Computed values

formula	space group	theory	bulk modulus [GPa]
TaMo2O6	P42nm	r2SCAN+U	237